Calculated properties

HSE06 gives Sr3NiN2O (space group P4/mmm) (+1.5% biaxial strain in (001), no Poisson relaxation) a calculated energy band gap of 2.57 eV.